Pd6Ga2As [P-62m] by r2SCAN => unit cell volume 135.5 Å³, number of atoms in the cell 9